First-principles data

Formula & Space group & Case & Functional & Result \\
\hline
La2NiZnC & P4/mmm & - & r2SCAN & ρλ along the worst axis 17.0 ×10⁻¹⁶ Ω m² \\
BaIn2P2 & P21/m & evaluated at temperature T = 300 K & r²SCAN+rVV10 & median velocity of phonons carrying heat along the worst-conducting direction 1.0 km/s; median relaxation time of heat-carrying phonons along the lowest-κ direction 20 ps \\
Ca2NiNb2O8 & C2/c & - & r²SCAN+U & hole effective density of states (Nv) at 300 K 2e+20 cm⁻³; energy separation to the next valence band of the same spin 0.00 eV; separation of the valence-band edges of the two spin channels 0.27 eV \\
Ca(OH)I & C2/m & - & r²SCAN+rVV10 & hole mass along the b-axis 0.37 m_e; hole effective mass at 5 degrees from the crystallographic a direction 5.5 m_e; valence-band hole effective mass at an angle of 5° to the reciprocal axis c* 9.9 m_e \\